Simulation summary

Within DFT-r2SCAN, Mn4 Mo5 Ta1 [No. 123] (remark: doubtful) is found to have a ρ of 9.909 g/cm3, a ⟨dNN⟩ of 2.668 angstrom, a lattice parameter a of 3.124 angstrom, a unit-cell parameter c of 15.12 angstrom and a ⟨d⟩ from the Ta site to its 8 NNs of 2.738 angstrom.

Within HSEsol, the (100) Pd3 Sn1 surface [No. 139] (6.1 Å film) is found to have a DOS within ~0.2 eV of EF of 0.252 states/eV per atom.

matlockite (PbFCl) [No. 129] was studied in DFT-PBEsol (remark: without LO-TO splitting), where its ω_max(Γ) equals 287 1/cm.

weberite-type Gd3TaO7 [No. 20] was studied in DFT-r2SCAN, where its abs(m_spin) on Gd (SOC) equals 6.82 μ_B.

Within r²SCAN with HSE06 band edges, Si vacancy in BaSiN2 [Cmce] (in the growth that favours it most) is found to have a defect formation energy at the valence band maximum (q = +4) of 2.17 eV, a defect formation energy at the valence band maximum (q = +3) of 2.72 eV, a defect formation energy at the valence band maximum (q = +1) of 4.22 eV, a defect formation energy at the valence band maximum (q = 0) of 5.87 eV, a defect formation energy at the valence band maximum (q = -1) of 7.61 eV and a defect formation energy at the valence band maximum (q = -2) of 9.45 eV.

Within DFT-r2SCAN, Cu4 Ge1 Mg1 [No. 216] is found to have a shear modulus μ of 54.6 GPa, a modulus of elasticity in tension of 142 GPa, a ν of 0.30, a ρ of 7.21 g/cm3, a hydrostatic bulk modulus of 117 GPa and a universal elastic anisotropy (AU) of 0.17.

KSrCuBr5 [C2/c] was studied in r²SCAN+U+rVV10, where its ⟨V_Bader⟩(K) equals 23.8 Å³, its ⟨V_Bader⟩(Sr) equals 19.4 Å³, its ⟨V_Bader⟩(Cu) equals 14.9 Å³ and its ⟨V_Bader⟩(Br) equals 43.1 Å³.

Within DFT-r2SCAN, F11 Hf1 In2 [No. 72] is found to have an electron effective mass mn* (density of states) of 13 m_e, an effective density of states at the conduction band edge at 300 K of 1.2e+21 per cm³, a separation between the lowest conduction band and the next one of the same spin of 0.00 eV, a separation between the spin-up and spin-down conduction band minima of 4.26 eV, an effective mass (holes) of 12 m_e and a hole density-of-states effective mass of 5.7 m_e.